Calculated properties

PdAuSn4Bi4 (space group P2221), 2 + 2 superlattice by SCAN (remark: doubtful: it includes the strain energy of another functional's geometry) -> formation energy -0.03 eV/atom
InGaN2 (space group R3m), -0.5% uniaxial strain along [0001] by GGA-PBEsol -> bulk modulus 157 GPa
CsBaFe4As4 (space group P4/mmm), double counting: fixed, kelvin: 600 by PBEsol+DMFT at 600 K with a fixed double counting, paramagnetic -> paramagnet's gap by DMFT 0.0 eV, mass enhancement by DMFT 3.1, electronic heat capacity coefficient γ by DMFT, per formula unit 77.9 mJ/(mol K²), paramagnet's largest lasting local moment along one axis by DMFT 1.5 μB, largest instantaneous local moment along one axis by DMFT 2.26 μB [observed: CsBaFe4As4 (phase not stated): band gap 0 eV (a metal, no gap)]
monoclinic MnH2BO3(OH) (space group P21, #4) by GGA-PBE -> magnetic moment 0.00 μB/atom
tetragonal SrZn2Ge2 (space group I4/mmm, #139) by r²SCAN -> formation energy -0.34 eV/atom
trigonal ordered Cs0.5Li0.5HgBr3 (space group P32, #145) by r2SCAN+rVV10 -> density 5.24 g/cm³, energy above competing phases 17 meV/atom, cohesive energy 2.36 eV/atom
Ru2VGe (space group Fm-3m) by r²SCAN -> density 10.10 g/cm³, cohesive energy 5.71 eV/atom, states at Fermi level 0.65 per eV per atom
Hf3CrC2N2 (space group P4mm), -0.5% biaxial strain in the (001) plane by GGA-PBE -> lattice constant a 3.202 Å, lattice constant c 8.992 Å, density 11.52 g/cm³, mean distance to the nearest neighbour 2.168 Å, shortest distance from C to its first shell of neighbours 2.097 Å, longest distance from C to its first shell of neighbours 2.416 Å
CaCd(CO3)2 (space group P-6) by HSE -> volume 12.3 Å³/atom
tetragonal Np2Co2In (space group P4/mbm, #127) by r²SCAN -> magnetic moment 1.21 μB/atom
hexagonal BaCu2Zn3 (space group P6/mmm, #191) by r²SCAN -> formation energy -0.10 eV/atom
LiSbSe2, sheet by PBE0@PBE -> electron affinity 4.17 eV
hexagonal LaHTe (space group P-6m2, #187) by r2SCAN+rVV10 -> calculated least direct gap 2.43 eV
MgGaF5 (space group C2221) by r2SCAN+rVV10 -> magnetic moment 0.00 μB/atom
cubic TaMo3 (space group Pm-3m, #221) by r²SCAN -> density 11.74 g/cm³, mean distance to the nearest neighbour 2.862 Å, lattice constant a 4.048 Å, mean distance from the Mo site to its 12 nearest neighbours 2.862 Å
ScAl3C3 (space group P63/mmc) by GGA-PBE -> shear modulus 137.7 GPa, Young's modulus 324 GPa